Simulation summary

r2SCAN+rVV10 gives Br₆CsPu (R3̄m, rhombohedral) an average electron effective mass of 7.70 m_0.